compound, space group, theory, result
SnTi3, #63, MACE-MPA-0 (machine-learned potential), volume of the conventional unit cell (16 atoms) 286.9 Å³
AlHf2N MAX phase, #194, PET-OMat-S (machine-learned potential), volume of the unit cell 126.7 Å³; number of formula units Z 2
Ni3IrSi8, #123, DFT-r2SCAN, unit-cell volume 162.2 Å³; number of atoms in the cell 12
Ti3MoAl2, Cmmm, DFT-r2SCAN, volume of the conventional unit cell (12 atoms) 191.5 Å³
Co5Ru, #189, r2SCAN+rVV10, unit cell volume 67.39 Å³; number of formula units Z 1
Pa2C2BrCl, #99, DFT-r2SCAN, volume of the conventional unit cell 119.5 Å³; number of formula units Z 1
WNb2TaO8, #35, DFT-PBEsol, unit cell volume (24 atoms) 276.8 Å³
La2SbSe, #74, DFT-r2SCAN, volume of the unit cell 1021 Å³; number of atoms in the cell 32
ZrSiO4, #216, DFT-PBEsol, volume of the unit cell 560.8 Å³; number of atoms in the cell 24; volume per atom 23.37 Å³
NiZrSi, #74, BEEF-vdW, volume of the conventional unit cell (12 atoms) 174.9 Å³
Y3InS, Pm-3m, DFT-r2SCAN, unit cell volume 137.0 Å³; number of formula units Z 1
D022 TaAl3, I4/mmm, MACE-MPA-0 (machine-learned potential), volume of the conventional unit cell (Z = 2) 122.3 Å³